Simulation summary

Crystal, Space group, Case, Method, Result
Ni5Cu, P4/mmm, "(110) facet, 6.9 Å slab", PBEsol, WF 5.0 eV
AgCuAl2Se4, I-42m, Si incorporated on the Al sublattice, r2SCAN with HSE06 band edges, unpaired electron number in the q = +1 state 0.00; unpaired electron number in the q = 0 state 1; unpaired electron number in the q = -1 state 0.00